Simulation summary

Within r2SCAN shifted to the HSE06 gap + spin-orbit coupling, PbHS in P21/c is found to have a calculated onset above band gap of 0.03 eV, an onset of direct absorption at 10 per μm of 2.19 eV and an efficiency of an ideal solar cell 0.5 μm thick by direct absorption of 23.1 %.

SrZn2As2O8 in P2_1/c was studied in r2SCAN, where its bulk over shear modulus equals 3.03, its longitudinal sound speed equals 4.62 km/s, its transverse sound speed equals 2.21 km/s, its mean sound speed equals 2.49 km/s, its Debye temperature equals 301 K and its minimum lattice thermal conductivity equals 0.83 W/(m K).

amorphous Si51P26Li23 oxide was studied in r2SCAN+rVV10 (remark: a learned potential made the glass), where its density equals 2.310 g/cm³, its Young's modulus equals 52.964 GPa, its mean coordination of the cations equals 3.914, its mean bond length equals 1.672 Å and its formation energy equals -2.701 eV/atom.

Within r2SCAN, Ir3CuGa4 in I4/mmm is found to have a mean Bader charge (Ir) of -0.98 e, a mean Bader charge (Cu) of 0.05 e and a mean Bader charge (Ga) of 0.72 e.

caesium cyanide in Pmmn was studied in vdW-DF3-opt1 (remark: doubtful), where its hole mass (harmonic mean over directions) equals 1.912 m_e.

Within r2SCAN, copper(II) aluminate in Cm is found to have a calculated whole band gap of the insulating spin of 3.63 eV.

Within r2SCAN+rVV10, Pm-3m PrMg(100) on Ibam SiS2(010) (remark: this method failed a lab check: work of separation) is found to have a work of separation of 3.25 J/m².

the Mg-Zr-Ni compound MgZrNi2 in P4/mmm was studied in r2SCAN, where its states at the Fermi level equals 0.65 per eV per atom.

the calcium rhodium indium arsenide Ca2Rh4InAs3 in P-4m2 was studied in r2SCAN, where its plasma frequency equals 3.35 eV, its rms Fermi velocity equals 4.55 ×10⁵ m/s, its resistivity times mean free path equals 21.2 ×10⁻¹⁶ Ω m², its lowest plasma frequency equals 2.88 eV, its highest plasma frequency equals 3.56 eV and its resistivity times mean free path along best axis equals 18.4 ×10⁻¹⁶ Ω m².

Within r2SCAN, ZrV2Te4 in Cm is found to have a largest spin moment on one atom of 2.455 μB.

When In2Te3 (F-43m) is measured, the static permittivity is 16 (298 K). indium sesquitelluride in Imm2 was studied in r2SCAN+D3, where its static permittivity equals 12.7.

Within r2SCAN, Zr4Mn4Si7 in I4/mmm is found to have a net moment of 0.00 μB per atom.

InSiO3 in P-31m was studied in HSE06, where its calculated least direct gap equals 4.35 eV and its calculated band gap with spin-orbit coupling equals 4.36 eV.

Within HSE06, Ni on Mg's site in BaMg2Sb2 in P-3m1 is found to have a transition level above valence band (0/-1) of 0.60 eV and a transition level below conduction band (0/-1) of 0.76 eV.

the yttrium tin bismuth telluride Y8SnBi3Te4 in R-3m was studied in r2SCAN+rVV10, where its mean Bader charge (Y) equals 1.68 e, its mean Bader charge (Sn) equals -2.06 e, its mean Bader charge (Bi) equals -1.78 e and its mean Bader charge (Te) equals -1.52 e.

Within r2SCAN, graded SiO2/Si(001) interface containing interstitial sodium (1.69×10¹⁴/cm²) (remark: a lone dopant may differ; an idealized interface; this method failed its lab check) is found to have a segregation energy (from the interior of Si) of -2.64 eV.